## dehydrated K-natrolite (Al2K2Si3O10)
r2SCAN meta-GGA results
average partial charge on potassium by Bader partitioning: 0.90 e
average partial charge on aluminum by Bader partitioning: 2.58 e
average partial charge on silicon by Bader partitioning: 3.33 e
average partial charge on oxygen by Bader partitioning: -1.70 e

## TcAgLi2F8 in No. 65
r2SCAN meta-GGA results
average partial charge on lithium by Bader partitioning: 0.93 e
average partial charge on silver by Bader partitioning: 1.24 e
average partial charge on technetium by Bader partitioning: 2.46 e
average partial charge on fluorine by Bader partitioning: -0.69 e